{"compound": "Fe₂Ga", "space_group": "Pnma", "method": "DFT (r2SCAN)", "total spin moment [μB/formula unit]": 5.0}
{"compound": "CeRhAl₄Si₂", "space_group": "P4/mmm", "method": "DFT (r2SCAN)", "remark": "the magnetic order is undecided", "total magnetic moment [μB per formula unit]": 0.94}
{"compound": "Fe₂Pt₂PdNi₂", "space_group": "C2/m", "method": "r2SCAN+rVV10", "magnetic moment [μB/formula unit]": 8.76}
{"compound": "NiMn(SeO₃)₂", "space_group": "P2₁/c", "method": "r2SCAN+U", "total spin moment [μB/formula unit]": 0.00}
{"compound": "B20 PtGa", "method": "DFT (r2SCAN)", "M_tot per f.u. [Bohr magnetons]": 0.00}
{"compound": "InMgTiCl₆", "space_group": "P312", "method": "DFT (PBEsol)", "remark": "another spin order may be lower", "total magnetic moment [μB per formula unit]": 1.00}
{"compound": "CrTi3O6", "space_group": "P1", "method": "r2SCAN+U", "total magnetic moment [μB per formula unit]": 0.00}
{"compound": "Ac2SbN", "space_group": "P21/m", "method": "DFT (r2SCAN)", "magnetic moment per formula unit [μB]": 0.00}
{"compound": "tetragonal spinel Mn₂TiO₄", "method": "hybrid DFT (HSE06)", "total spin moment [μB/formula unit]": 0.00}
{"compound": "Li5BaAu", "space_group": "P4/mmm", "method": "r2SCAN+rVV10", "net magnetic moment [μB/formula unit]": 0.00}
{"compound": "MoCrO₃F₂", "space_group": "P2₁/m", "method": "PBE+U", "remark": "another spin order may be lower", "magnetic moment [μB per formula unit]": 4.00}
{"compound": "Cs₄AuInSn₃", "space_group": "Cc", "method": "DFT (PBE)", "magnetic moment per formula unit [μB]": 0.00}
{"compound": "Ti₃W₂Ir₃", "space_group": "P6₃/mcm", "method": "DFT (PBE)", "net magnetic moment [μB/formula unit]": 0.00}
{"compound": "Sr(SeH)I", "space_group": "P63mc", "method": "r2SCAN+rVV10", "magnetic moment per formula unit [μB]": 0.00}
{"compound": "SnGe₃Si", "space_group": "Cm", "method": "r2SCANh", "total magnetic moment [μB/formula unit]": 0.00}
{"compound": "BaAlBO₄", "space_group": "P2₁/c", "method": "DFT (r2SCAN)", "magnetic moment [μB/formula unit]": 0.00}
{"compound": "MnSn₂", "space_group": "P4/mmm", "method": "DFT-LDA", "remark": "not the ground state", "total magnetic moment [μB/formula unit]": 3.35}
{"compound": "CoAuIn", "space_group": "P3m1", "method": "v2-sregTM", "remark": "another spin order may be lower", "total magnetic moment per formula unit [μB]": 1.16}
{"compound": "SnH₆S₂Cl₆", "space_group": "P321", "method": "r2SCAN+rVV10", "net magnetic moment [μB per formula unit]": 0.00}
{"compound": "Y₃Pd₄", "space_group": "R3̄", "method": "DFT (r2SCAN)", "magnetic moment per formula unit [μB]": 0.00}
{"compound": "BaPb₂TeO₆", "space_group": "R3", "method": "r2SCANh", "magnetic moment per formula unit [μB]": 0.00}
{"compound": "MnZn", "space_group": "Pm3̄m", "method": "DFT (PBEsol)", "remark": "other calculations of this phase find no net moment", "total magnetic moment [μB per formula unit]": 2.77}
{"compound": "Mn₂Ni₄ZnGe", "space_group": "C2/m", "method": "WC", "remark": "another spin order may be lower", "net magnetic moment [μB/formula unit]": 7.96}
{"compound": "Mn₄Al₄Si₃Ge", "space_group": "I4mm", "method": "DFT (r2SCAN)", "remark": "another spin order may be lower", "total spin moment [μB/formula unit]": 8.85}